Computed values

Formula & Symmetry & System & Theory & Remark & Surface energy per unit area [J/m^2] \\
\hline
rhombohedral Sb$_4$Te$_2$S & R-3m & (0001)-oriented surface & r²SCAN+rVV10 & - & 0.18 \\
HfTa3C4 & Cmmm & (100) surface & r²SCAN & - & 1.73 \\
CsCl-type AlSc & - & (210)-oriented surface & r²SCAN & - & 1.56 \\
PdAgS4 & P2/c & (010) surface, 3.9 Å film & r²SCAN & - & 0.20 \\
YScGe2 & Pmc21 & (010) surface, 11.1 Å film & HSE & doubtful: it includes the strain energy of another functional's geometry & 1.54 \\
triclinic Al$_2$BaSiS$_6$ & P1 & (1-10)-oriented surface & r²SCAN & - & 0.60 \\
monoclinic BaGeSiS$_4$ & P2$_1$/m & (110)-oriented surface, outermost layer S, subsurface S and BaGe & r²SCAN+rVV10 & - & 0.37 \\
tetragonal AlNiTa$_4$ & P4/mcc & (210)-oriented surface, spin polarization neglected & r²SCAN & - & 2.94 \\
monoclinic La$_2$C$_2$Se & C2/c & (31-1)-oriented surface & r²SCAN & - & 0.61 \\
hexagonal actinium mononitride & P6$_3$mc & (11-20)-oriented surface & r²SCAN+rVV10 & - & 0.88 \\
Ir2Pt & P-3m1 & (01-12) surface & r²SCAN+rVV10 & - & 2.87 \\
tetragonal TaTi$_8$ & I4/mmm & (100)-oriented surface, 8.7-Å-thick slab & MS-PBEl & doubtful: it includes the strain energy of another functional's geometry & 1.96 \\
orthorhombic PtSr$_2$H$_6$ & Cmce & (110)-oriented surface, 5.1-Å-thick slab & PET-MAD-S 1.6 (machine-learned potential) & - & 0.69 \\
rhombohedral MgAl$_2$C$_4$N$_8$ & R-3m & (10-10)-oriented surface & r²SCAN+rVV10 & - & 0.72 \\
tetragonal GeTe$_4$ & I-42d & (103)-oriented surface & r²SCAN+rVV10 & perhaps lowered by a distortion & 0.34 \\
tetragonal Cu$_2$CaF$_8$ & I422 & (112)-oriented surface, outermost layer F, subsurface 2 F & r²SCAN & - & 0.35 \\